DFT results

At the DFT (r2SCAN) level, Cu2 In1 S1 Se2 (Cc, monoclinic) shows an energy above hull of 4 meV/atom, a cohesive energy of 3.51 eV/atom, a states at Fermi level of 0.48 per eV per atom, an unenhanced Sommerfeld coefficient of 6.84 mJ/(mol K²) and a density of 5.46 g/cm³.

According to r2SCAN+rVV10, harmonic, Ruddlesden-Popper Ba2SnO4 (I4/mmm) has a ratio of the lowest phonon gap's upper edge to its lower (1 if there is no gap) by r2SCAN of 1.07, a zero-point energy by r2SCAN of 50.0 meV per atom and a vibrational entropy at 298 K by r2SCAN of 182.0 J/(mol K).

According to PBEsol+DMFT, Co1 Hf1 Ni1 Zr1 (Amm2, orthorhombic) (-1% (001) biaxial strain) has an electronic heat capacity coefficient γ of 8.388 mJ/(mol K²).

At the PBEsol+DMFT level, C1 Co2 Mg1 Ru1 (P4/mmm, tetragonal) (-3% (001) biaxial strain) shows an electronic heat capacity coefficient γ of 19.075 mJ/(mol K²).

At the DFT (r2SCAN) level, IrCu2Zn6 (P-3m1) shows an energy above hull of 89 meV/atom, a cohesive energy of 2.74 eV/atom, a states at Fermi level of 0.30 per eV per atom, an unenhanced Sommerfeld coefficient of 6.30 mJ/(mol K²), a density of 9.88 g/cm³ and a formation energy with spin-orbit coupling of -0.101 eV/atom.

According to PBEsol+DMFT, a (110)-oriented Fe3 La1 Ta2 surface (P4/mmm, tetragonal) (d_slab = 6.4 Å) has an electronic heat capacity coefficient γ of 65.58 mJ/(mol K²).

At the PBEsol+DMFT level, Pd1 Pt3 (I4/mmm, tetragonal) shows an electronic heat capacity coefficient γ of 18.780 mJ/(mol K²).

According to PBEsol+DMFT, alpha-VIr has an electronic heat capacity coefficient γ of 4.698 mJ/(mol K²).

At the r2SCAN+U level, Fe1 O6 Rh1 Sr2 (R-3, rhombohedral) shows an isochoric heat capacity (50 K) of 36 J/(mol K), an isochoric heat capacity (100 K) of 96 J/(mol K), an isochoric heat capacity (200 K) of 170 J/(mol K), an isochoric heat capacity (298 K) of 204 J/(mol K), an isochoric heat capacity (600 K) of 236 J/(mol K) and an isochoric heat capacity (1000 K) of 244 J/(mol K).

According to DFT (r2SCAN), Hf2Ni3P3 (Pnma) has an energy above hull of 0.0 meV/atom, a cohesive energy of 5.67 eV/atom, a states at Fermi level of 0.43 per eV per atom, an unenhanced Sommerfeld coefficient of 8.16 mJ/(mol K²), a density of 9.53 g/cm³ and a formation energy with spin-orbit coupling of -1.061 eV/atom.

At the PET-MAD, harmonic, at constant volume, on a structure that the potential relaxed and DFT didn't level, palladium aluminate (PdAl2O4) (P2/m, monoclinic) shows a harmonic heat capacity at 298 K by a learned potential of 118.3 J/(mol K).

At the DFT (PBEsol) level, BaAg2Te2 (I4/mmm) shows an entropy at 298.15 K of 259.70 J/(mol K).

According to r2SCAN+rVV10, Fe1 In1 O1 (P4/mmm, tetragonal) has an energy above hull of 396 meV/atom, a cohesive energy of 4.14 eV/atom, a states at Fermi level of 0.38 per eV per atom, an unenhanced Sommerfeld coefficient of 2.73 mJ/(mol K²) and a density of 6.20 g/cm³.

At the r2SCAN+rVV10 level, LaY2ScSe6 (R3) shows a vibrational entropy (50 K) of 56 J/(mol K), a vibrational entropy (100 K) of 154 J/(mol K), a vibrational entropy (200 K) of 298 J/(mol K), a vibrational entropy (298 K) of 391 J/(mol K), a vibrational entropy (600 K) of 562 J/(mol K) and a vibrational entropy (1000 K) of 689 J/(mol K).

At the DFT (r2SCAN) level, Au5 Rh1 Y6 (Immm, orthorhombic) shows an energy above hull of 45 meV/atom, a cohesive energy of 4.84 eV/atom, a states at Fermi level of 0.61 per eV per atom, an unenhanced Sommerfeld coefficient of 17.4 mJ/(mol K²), a density of 9.95 g/cm³ and a formation energy with spin-orbit coupling of -0.920 eV/atom.

At the r2SCAN+rVV10, harmonic level, RuTeSe (P213) shows a top of the phonon spectrum by r2SCAN of 284 cm⁻¹, a vibrational entropy at 298 K by r2SCAN of 89.1 J/(mol K), a most imaginary phonon (negative, or 0 if there is none) by r2SCAN of 0 cm⁻¹, a root-mean-square displacement of Te along one axis at 0 K by r2SCAN of 0.0302 Å, a mean frequency of Te's vibrations by r2SCAN of 165 cm⁻¹ and a mean force constant of Te by r2SCAN of 224 N/m.

At the DFT (r2SCAN) level, Cu13 Pd3 (Amm2, orthorhombic) shows an energy above hull of 13 meV/atom, a cohesive energy of 4.00 eV/atom, a states at Fermi level of 0.29 per eV per atom, an unenhanced Sommerfeld coefficient of 11.0 mJ/(mol K²) and a density of 9.77 g/cm³.

At the r2SCAN, harmonic level, Ca1 Li1 N1 (Pna2_1, orthorhombic) (element: Li) shows a ratio of the lowest phonon gap's upper edge to its lower (1 if there is no gap) by r2SCAN of 1.03, a zero-point energy by r2SCAN of 60.8 meV per atom, a vibrational entropy at 298 K by r2SCAN of 57.0 J/(mol K), a mean frequency of Li's vibrations by r2SCAN of 392 cm⁻¹, a mean force constant of Li by r2SCAN of 68 N/m and a root-mean-square displacement of Li along one axis at 0 K by r2SCAN of 0.086 Å.

At the r2SCAN+rVV10 level, K6 Nb1 P4 (P6_3mc, hexagonal) shows an energy above hull of 38 meV/atom, a cohesive energy of 2.99 eV/atom, a states at Fermi level of 0.90 per eV per atom, an unenhanced Sommerfeld coefficient of 23.4 mJ/(mol K²) and a density of 2.13 g/cm³.

According to DFT (r2SCAN), Ag1 Au1 Nb2 S4 (P-3m1, trigonal) has an energy above hull of 0.0 meV/atom, a cohesive energy of 4.82 eV/atom, a states at Fermi level of 0.06 per eV per atom, an unenhanced Sommerfeld coefficient of 1.20 mJ/(mol K²), a density of 6.78 g/cm³ and a formation energy with spin-orbit coupling of -0.945 eV/atom.

At the DFT (r2SCAN) level, Eu2 Li1 Pd4 Si3 (P-4m2, tetragonal) shows an energy above hull of 0.0 meV/atom, a cohesive energy of 4.44 eV/atom, a states at Fermi level of 0.74 per eV per atom, an unenhanced Sommerfeld coefficient of 17.3 mJ/(mol K²) and a density of 7.59 g/cm³.

According to PBEsol+DMFT, Ba1 Fe1 P2 Rh1 (I-4m2, tetragonal) has an electronic heat capacity coefficient γ of 5.575 mJ/(mol K²).

According to PBEsol+DMFT, Al1 Nb1 Ta1 (Imma, orthorhombic) (same cell size and shape as NbWAl) has an electronic heat capacity coefficient γ of 5.802 mJ/(mol K²).

At the DFT (r2SCAN) level, Ga3 In1 Zr6 (Cmcm, orthorhombic) shows an energy above hull of 34 meV/atom, a cohesive energy of 5.03 eV/atom, a states at Fermi level of 0.70 per eV per atom, an unenhanced Sommerfeld coefficient of 16.6 mJ/(mol K²) and a density of 6.96 g/cm³.

At the r2SCAN+rVV10 level, Al2 Hg1 Te4 (I-4, tetragonal) shows a vibrational entropy (50 K) of 59.5 J/(mol K), a vibrational entropy (100 K) of 128.8 J/(mol K), a vibrational entropy (200 K) of 224.7 J/(mol K), a vibrational entropy (298 K) of 289.1 J/(mol K), a vibrational entropy (600 K) of 406.7 J/(mol K) and a vibrational entropy (1000 K) of 494.9 J/(mol K).

At the DFT (r2SCAN) level, Mg1 Y1 Zn1 (P-62m, hexagonal) shows an energy above hull of 0.0 meV/atom, a cohesive energy of 2.75 eV/atom, a states at Fermi level of 0.71 per eV per atom, an unenhanced Sommerfeld coefficient of 5.01 mJ/(mol K²) and a density of 4.37 g/cm³.

According to DFT (r2SCAN), Au3In2Ga (Cmcm) has an energy above hull of 9 meV/atom, a cohesive energy of 3.23 eV/atom, a states at Fermi level of 0.33 per eV per atom, an unenhanced Sommerfeld coefficient of 4.68 mJ/(mol K²), a density of 11.83 g/cm³ and a formation energy with spin-orbit coupling of -0.264 eV/atom.

According to DFT (r2SCAN), Ga3 Ni4 Ti2 (C2/m, monoclinic) has an energy above hull of 72 meV/atom, a cohesive energy of 4.52 eV/atom, a states at Fermi level of 0.60 per eV per atom, an unenhanced Sommerfeld coefficient of 12.69 mJ/(mol K²) and a density of 7.64 g/cm³.

According to DFT (r2SCAN), As1 C1 Ta1 Ti1 (P-6m2, hexagonal) has an energy above hull of 14 meV/atom, a cohesive energy of 6.67 eV/atom, a states at Fermi level of 0.21 per eV per atom, an unenhanced Sommerfeld coefficient of 1.96 mJ/(mol K²), a density of 9.59 g/cm³ and a formation energy with spin-orbit coupling of -0.887 eV/atom.

At the r2SCAN+U+rVV10 level, vanadium(III) oxide bromide (VOBr) (Pmmn, orthorhombic) shows a vibrational entropy (50 K) of 8.4 J/(mol K), a vibrational entropy (100 K) of 24.0 J/(mol K), a vibrational entropy (200 K) of 53.4 J/(mol K), a vibrational entropy (298 K) of 76.5 J/(mol K), a vibrational entropy (600 K) of 123.9 J/(mol K) and a vibrational entropy (1000 K) of 160.8 J/(mol K).

According to DFT (r2SCAN), Nb6MoRh (Pm-3) has an energy above hull of 57 meV/atom, a cohesive energy of 6.35 eV/atom, a states at Fermi level of 0.81 per eV per atom, an unenhanced Sommerfeld coefficient of 15.20 mJ/(mol K²) and a density of 9.04 g/cm³.

At the DFT (r2SCAN) level, gadolinium orthothiophosphate (GdPS4) (I4_1/acd, tetragonal) shows an isochoric heat capacity (50 K) of 36.6 J/(mol K), an isochoric heat capacity (100 K) of 75.0 J/(mol K), an isochoric heat capacity (200 K) of 112.8 J/(mol K), an isochoric heat capacity (298 K) of 129.0 J/(mol K), an isochoric heat capacity (600 K) of 143.4 J/(mol K) and an isochoric heat capacity (1000 K) of 147.6 J/(mol K).